Computed values

orthorhombic PtRhNiZr (Pmmm, orthorhombic)
functional: r2SCAN
convex hull distance ΔE_hull: 0.0 meV atom⁻¹
cohesive energy: 6.19 eV atom⁻¹
Fermi-level density of states: 0.47 per eV per atom
Sommerfeld constant without mass enhancement: 4.48 mJ/(mol K²)
density: 12.53 g/cm^3
spin-orbit-corrected formation energy per atom: -0.815 eV atom⁻¹

monoclinic Pd₃CuAg₄O₈ (C2/m, monoclinic)
functional: r2SCAN+U
convex hull distance ΔE_hull: 62 meV atom⁻¹
Fermi-level density of states: 0.37 per eV per atom
Sommerfeld constant without mass enhancement: 14.1 mJ/(mol K²)
density: 7.47 g/cm^3